DFT results

Calculations on Y3Ru2Ge2 (Pbcm, No. 57) with r2SCAN yield an enthalpy of formation of -0.8 eV per atom.
With WC, we obtain for CaLiSb (I4/mmm) an enthalpy of formation of -0.9 eV per atom.
With r2SCAN, we obtain for BaLa4Ti4O15 (P-3, No. 147) an enthalpy of formation of -3.6 eV per atom.
Calculations on Cs2(NO3)(N3) (Pmc2_1, No. 26) with r²SCAN+rVV10 yield an enthalpy of formation of -0.7 eV per atom.
Calculations on Ga2AlIn2Sb5 (R3m, No. 160) with HSE06 yield an enthalpy of formation of -0.2 eV per atom.
With r2SCAN, we obtain for LaIrCu (Imma, No. 74) an enthalpy of formation of -0.5 eV per atom.
Calculations on Hf5Ni2Ir (I4/mcm, No. 140) with r2SCAN yield an enthalpy of formation of -0.5 eV per atom.
Calculations on Na3PO3Se (R3c, No. 161) with r2SCAN yield an enthalpy of formation of -2.0 eV per atom.
With r2SCAN, we obtain for Pt12Si5 (P4/n) an enthalpy of formation of -0.6 eV per atom.
Calculations on Sr2Zn2Sn3 (Cmcm, No. 63) with r2SCAN yield an enthalpy of formation of -0.5 eV per atom.
With r2SCAN, we obtain for Li3CuV4O12 (C2, No. 5) an enthalpy of formation of -2.4 eV per atom.
With r²SCAN+SOC, we obtain for YSi2 (Fm-3m, No. 225) an enthalpy of formation of 0.2 eV per atom.
Calculations on Sn3HfSSe7 (Cm, No. 8) with HSE06 (remark: doubtful: it includes the strain energy of another functional's geometry) yield an enthalpy of formation of -0.7 eV per atom.
Calculations on Cs2SnCl4I2 (I4/mmm, No. 139) with HSE06 yield an enthalpy of formation of -1.4 eV per atom.
Calculations on ZnGePAs (R3m, No. 160) with LDA (remark: doubtful: it includes the strain energy of another functional's geometry) yield an enthalpy of formation of -0.1 eV per atom.
Calculations on Cu2Al2TeSeS2 (P1) with vdW-DF-cx (remark: doubtful: it includes the strain energy of another functional's geometry) yield an enthalpy of formation of -0.6 eV per atom.